First-principles data

crystal & symmetry & method & result \\
\hline
MgZnO2 & P4/nmm & PBEsol & volume of the unit cell 76.32 Å³; number of formula units Z 2 \\
La3Sc3Tl2C2 & P-4m2 & PET-MAD-S 1.6 (machine-learned potential) & volume of the unit cell (10 atoms) 236.7 Å³; volume per atom 23.67 Å³ \\
A15 Mo3Al & Pm-3n & r2SCAN & volume of the unit cell (Z = 2) 121.2 Å³; volume per atom 15.16 Å³ \\
Sc5Ir4Al & P4/mmm, no. 123 & r2SCAN & volume of the unit cell (Z = 1) 170.7 Å³ \\
NpO3 (neptunium trioxide) & R-3c, no. 167 & r2SCAN & volume of the unit cell (hexagonal axes, 24 atoms) 404.4 Å³; volume per atom 16.85 Å³ \\
BeZn3Al4Sb4Te4 & Pm, no. 6 & r2SCAN+rVV10 & volume of the unit cell (Z = 1) 446.9 Å³ \\
HfV3O9 & Cc & r2SCAN+U & volume of the unit cell (52 atoms) 874.1 Å³; volume per atom 16.81 Å³ \\
Ga7NAs6 & R3m & PET-OMat-S (machine-learned potential) & volume of the unit cell (hexagonal axes) 926.6 Å³; number of atoms in the cell 42; volume per atom 22.06 Å³ \\
Sr2PtO4 & Cmmm & PBEsol & volume of the unit cell 231.4 Å³; number of atoms in the cell 14 \\
Hf2Sn & I4/mcm, no. 140 & PET-OMAD-S (machine-learned potential) & volume of the unit cell 259.9 Å³; number of atoms in the cell 12 \\
ScFe2AlO6 & P4/mmm, no. 123 & optPBE-vdW & volume of the unit cell 103.5 Å³; number of atoms in the cell 10 \\
Fe4N3 & I4/mmm, no. 139 & r2SCAN & volume of the unit cell (14 atoms) 130.3 Å³; volume per atom 9.310 Å³ \\
TiNb2CN2 & I4/mmm, no. 139 & PBEsol & volume of the unit cell (12 atoms) 124.6 Å³ \\
LiCuP2N4 & I-4 & r2SCAN & volume of the unit cell (16 atoms) 150.4 Å³ \\
TaNbVW9 & Imm2, no. 44 & HSE06 & volume of the unit cell (Z = 2) 380.6 Å³ \\
NaBaCdGaS4 & I-4 & r2SCAN & volume of the unit cell 394.9 Å³; number of formula units Z 2 \\